First-principles data

[r²SCAN] strontium lead selenide (SrPbSe₂) (P4/mmm): unit-cell volume = 121.0 Å³, number of formula units Z = 1
[r2SCAN+U] lanthanum nickel oxide (La₂Ni₂O₅) (Pbam): unit cell volume = 227.7 Å³, number of atoms in the cell = 18, volume per atom = 12.65 Å³
[HSEsol] KSb (P21/c): unit cell volume = 596.2 Å³, number of atoms in the cell = 16
[r²SCAN] lanthanum palladium aluminum silicide (La₂Pd₃AlSi₄) (P-4m2): unit cell volume = 184.9 Å³, number of formula units Z = 1, volume per atom = 18.49 Å³
[PET-OMat-S+D3(BJ) (machine-learned potential)] barium strontium arsenide (Ba₂SrAs₂) (P-3m1): unit cell volume (5 atoms) = 179.5 Å³
[HSEsol] cesium silver sulfide (CsAg₃S₂) (P6₃/mmc): cell volume V = 399.2 Å³, number of atoms in the cell = 12
[r²SCAN] intermetallic Ca₃IrPt₂Sn₃ (P-62m): unit-cell volume = 196.8 Å³, number of atoms in the cell = 9
[GGA-PBEsol] BaZrPI (R3m): volume of the unit cell (hexagonal axes) = 337.1 Å³, number of atoms in the cell = 12